Li4Zn2SiGeO8 (space group Pm) was studied in rigid-ion Morse (force field), where its unit-cell volume equals 169.2 Å³, its number of formula units Z equals 1 and its volume per atom equals 10.58 Å³.

Hf4CNS2 (space group P-3m1) was studied in MACE-MPA-0 (machine-learned potential), where its unit-cell volume equals 117.7 Å³ and its number of atoms in the cell equals 8.

Within GFN1-xTB (tight binding), Ti5C2N3 (space group R-3m) is found to have a unit-cell volume (hexagonal axes, 30 atoms) of 284.0 Å³.

C3Si7 (space group Cm) was studied in DFT (PBEsol), where its unit-cell volume equals 270.3 Å³ and its number of atoms in the cell equals 20.

BaCaHfZrO6 (space group Pmmm) was studied in DFT (PBEsol), where its unit-cell volume equals 140.9 Å³ and its number of formula units Z equals 1.

C10H4P2S2 (space group P2_1/c) was studied in rVV10, where its unit-cell volume (36 atoms) equals 522.8 Å³.

Within SevenNet-0 (machine-learned potential), Y6CN2O3 (space group C2/m) is found to have a unit-cell volume of 354.1 Å³ and a number of formula units Z of 2.

YAl3N4 (space group Pm-3m) was studied in DFT (PBEsol), where its unit-cell volume (Z = 1) equals 82.39 Å³.